Calculated properties

* zinc-blende Sn0.5Ge0.5: GFN1-xTB (tight binding) mixing energy relative to Ge and Sn in the Fd-3m structure -189.8 meV per atom